According to EAM (force field), TaCu3 (Fm-3m) has a conventional cell volume of 209.4 Å³, a number of atoms in the cell of 16 and a volume per atom of 13.09 Å³. At the GGA-PBE level, CoBe4C (Cmcm, #63) shows a volume of the unit cell of 184.6 Å³ and a number of formula units Z of 4. According to GGA-PBEsol, LaYMo2N6 (Amm2, #38) has a conventional cell volume of 280.9 Å³, a number of atoms in the cell of 20 and a volume per atom of 14.04 Å³. At the PBE0 level, SrCa2WO6 (Pc, #7) shows a unit-cell volume of 267.2 Å³ and a number of formula units Z of 2. According to r²SCAN, Gd7Ir2Se2 (Imm2, #44) has a volume of the unit cell (Z = 2) of 569.1 Å³. At the r²SCAN level, hexagonal perovskite RbMgH3 (P63/mmc) shows a unit cell volume (30 atoms) of 428.1 Å³. According to WC, Mn3PtZn4 (Cmmm, #65) has a volume of the unit cell of 213.1 Å³ and a number of formula units Z of 2. At the r²SCAN level, CuScW2O8 (C2/c, #15) shows a volume of the conventional unit cell of 545.8 Å³, a number of atoms in the cell of 48 and a volume per atom of 11.37 Å³. At the HSE level, Hf3MoGa2 (P2/m, #10) shows a volume of the conventional unit cell (6 atoms) of 109.4 Å³. At the r²SCAN level, LiGdSn2 (P4/mmm, #123) shows a unit-cell volume (4 atoms) of 95.80 Å³. At the r2SCAN+rVV10 level, AgSnBr3 (R3c, #161) shows a cell volume (hexagonal axes) of 932.1 Å³ and a number of atoms in the cell of 30. At the r²SCAN level, Sr3Li2AuSn3 (R32, #155) shows a cell volume V (hexagonal axes, 27 atoms) of 749.2 Å³.